Computed values

Formula & Symmetry & System & observed & Method & Remark & Result \\
\hline
LaNi$_{2}$Zn$_{3}$ & P6/mmm & - & - & r²SCAN & - & interband contribution to ε$_{2}$ at 3 eV 9.9; interband contribution to ε$_{2}$ at 5 eV 5.8 \\
HfZrP2 & P-3m1 & - & - & r²SCAN & - & magnitude of the Zr quadrupole coupling constant 13.0 MHz; highest pure quadrupole resonance frequency of zirconium 3.91 MHz \\
Ni7Ge3 & C2/m & - & - & r²SCAN & - & elastic stiffness C44 90.3 GPa; elastic stiffness C55 38.6 GPa; elastic stiffness C66 91.6 GPa; elastic stiffness C15 6.6 GPa; elastic stiffness C25 27.7 GPa; elastic stiffness C35 -13.4 GPa \\
Li$_{3}$NpV$_{2}$Se$_{6}$ & P-1 & - & - & r²SCAN & - & modulus of the Np atomic spin moment with SO coupling 3.06 μ_B; modulus of the V atomic spin moment with SO coupling 2.13 μ_B; spin contribution to the total magnetic moment with SOC 7.88 μB per formula unit \\
YAsS4 & P-1 & sheet, 2 layers & - & HLE17 & - & conduction band minimum below the vacuum level 6.22 eV \\
quartz (SiO$_{2}$) & P3$_{2}$21 & Hf-Hf pair (Hf$_{Si}$–Hf$_{Si}$) & - & PBE0 & - & binding energy (> 0 is attractive) for Hf$_{Si}$[0] + Hf$_{Si}$[0] → (Hf$_{Si}$-Hf$_{Si}$)[0] -0.27 eV; binding energy (> 0 is attractive) for Hf$_{Si}$[-1] + Hf$_{Si}$[0] → (Hf$_{Si}$-Hf$_{Si}$)[-1] 0.40 eV \\
Pd$_{4}$P & Pm & - & - & PBEsol+DMFT at 600 K with a fixed double counting, paramagnetic & - & DMFT gap in the paramagnetic phase 0.0 eV; ratio of the DMFT effective mass to the band mass 1.05; DMFT Sommerfeld coefficient C$_{el}$/T per formula unit 4.0 mJ/(mol K²); maximum root-mean-square z component of the instantaneous local moment in DMFT 0.74 μ_B; largest long-time local moment (z component, paramagnetic DMFT) 0.01 μ_B \\
LiCaN & Pnma & hole transport & - & r²SCAN+SOC & - & thermoelectric power (TEP) at 900 K with doping of 1e+18 per cubic centimetre 870 uV/K; thermoelectric power (TEP) at 900 K with doping of 1e+19 per cubic centimetre 672 uV/K; thermoelectric power (TEP) at 900 K with doping of 1e+20 per cubic centimetre 474 uV/K; thermoelectric power (TEP) at 900 K with doping of 1e+21 per cubic centimetre 279 uV/K \\
Cs$_{2}$Ba$_{3}$O & Pmmn & - & - & r²SCAN & - & magnetic moment per atom 0.00 Bohr magnetons per atom \\
Rb2PoCl6 & I4/m & (101) surface, 17.9 Å film & - & HSE06 & - & E$_{surf}$ 0.04 J/m² \\
stannite Cu$_{2}$MgSnS$_{4}$ & - & - & - & r²SCAN & - & elastic stiffness C11 92.5 GPa; elastic stiffness C12 63.9 GPa; elastic stiffness C13 59.8 GPa; elastic stiffness C33 92.4 GPa; elastic stiffness C44 35.9 GPa; elastic stiffness C66 41.5 GPa \\
NaAgUSe$_{3}$ & Cmcm & - & - & r²SCAN+rVV10 & - & magnetic moment per atom 0.00 Bohr magnetons per atom \\
Al$_{4}$PAs$_{3}$ & R3m & at 6 GPa & - & r²SCAN & - & cell volume per atom 20.8 Å³/atom \\
Pd$_{2}$NiAu & R-3m & (10-10) surface plane, 7.9 Å film & - & r²SCAN & - & ⟨d$_{NN}$⟩ 2.573 angstrom; slab thickness between the outermost nuclei 7.667 angstrom; shortest interatomic distance 2.332 angstrom \\
As$_{4}$Se$_{2}$S$_{3}$ & C2/c & (11-1) surface plane, outermost layer Se, subsurface As, from the bulk band edges & - & HSE06 & - & conduction band minimum below the vacuum level 4.22 eV \\
CaLaCrTaO$_{6}$ & Pc & - & - & r²SCAN+U & - & electric field gradient V$_{zz}$ at Ca 1.91 ×10²¹ V/m²; EFG asymmetry parameter η at the Ca site 0.79; magnitude of the Ca quadrupole coupling constant 1.88 MHz; highest pure quadrupole resonance frequency of calcium 0.377 MHz; electric field gradient V$_{zz}$ at La -10.3 ×10²¹ V/m²; EFG asymmetry parameter η at the La site 0.81 \\
Mn$_{4}$CoPd$_{2}$Ni & I4/mmm & - & - & HSE06 & doubtful: it includes the strain energy of another functional's geometry & E$_{form}$ -0.41 eV per atom \\
double-layer LuBiTe$_{3}$ & - & - & - & r²SCAN+rVV10 & this method failed a lab check: work of separation & work of separation 0.286 J/m² \\
Zr2Cu2Au & P4/mbm & - & - & r²SCAN & - & worst-axis resistivity scaling figure of merit ρ$_{0}$ × λ 22.5 ×10⁻¹⁶ Ω m² \\
Al$_{3}$O$_{3}$(PO$_{4}$) & R3m & - & - & r²SCAN & signs depend on the cell's orientation & piezoelectric matrix element e$_{15}$ (stress-charge form) 0.52 C/m²; piezoelectric matrix element e$_{22}$ (stress-charge form) 0.55 C/m²; piezoelectric matrix element e$_{31}$ (stress-charge form) 0.42 C/m²; piezoelectric matrix element e$_{33}$ (stress-charge form) 0.37 C/m² \\
KZnSb & P6$_{3}$/mmc & (11-24) surface plane, outermost layer KZnSb, subsurface KZnSb, from the bulk band edges & - & HSE06 & - & surface ionization potential 3.99 eV \\
Ca$_{3}$Mn$_{2}$N$_{4}$ & C2/m & - & - & HSE06 & - & calculated lowest direct bandgap 0.14 eV \\
tetragonal Pt$_{2}$Si & - & - & formation enthalpy = -213.4 kJ/mol & optB88-vdW & - & E$_{form}$ -0.64 eV per atom \\
AgAuNiSn & P3m1 & at 5 GPa & - & r²SCAN & - & relative volume change -4.910 % \\